Simulation summary

Formula, Space group, Method, Mean interband ε2 from 800 to 2500 nm
orthorhombic VNi, "Pmma, orthorhombic", DFT (r2SCAN), 46
orthorhombic DyGa, "Cmcm, orthorhombic", DFT (r2SCAN), 23